1. Rb2HOBr in No. 11: DFT-PBEsol volume of the unit cell 255.6 Å³, number of atoms in the cell 10, volume per atom 25.56 Å³
2. Sr2Bi2Te5 in P-3m1: r2SCAN+rVV10 volume of the unit cell 324.6 Å³, number of atoms in the cell 9